Simulation summary

SrSn2As2(0001) (R-3m)/CuPN2(110) (I-42d) interface; r²SCAN+rVV10; minimum distance across the interface d_min: 2.20 Å; interface dipole: -1.34 eV
Ti(0001) (P63/mmc)/ZrO2(001) (P42/nmc) interface; r²SCAN+rVV10; minimum distance across the interface d_min: 1.99 Å; interface dipole: 0.746 eV
SiO2(10-10) (P3221)/BiVO4(010) (C2/c) interface; r²SCAN+rVV10; minimum distance across the interface d_min: 1.64 Å
ScB12(100) (Fm-3m)/BiGaO3(001) (Pcca) interface; r²SCAN+rVV10; minimum distance across the interface d_min: 1.41 Å; interface dipole: -0.334 eV
CoAl(110) (Pm-3m)/Si(110) (Fd-3m) interface; r²SCAN+rVV10; minimum distance across the interface d_min: 2.20 Å; interface dipole: 0.05 eV
Ag(100) (Fm-3m)/BaTiO3(100) (P4mm) interface; r²SCAN+rVV10; minimum distance across the interface d_min: 2.39 Å; interface dipole: 0.0472 eV
TiSi2(010) (Fddd)/SrCaGe(001) (Pnma) interface; r²SCAN+rVV10; minimum distance across the interface d_min: 2.64 Å; interface dipole: 2.09 eV
AuSn(10-11) (P63/mmc)/BaHfN2(001) (P4/nmm) interface; r²SCAN+rVV10; minimum distance across the interface d_min: 2.02 Å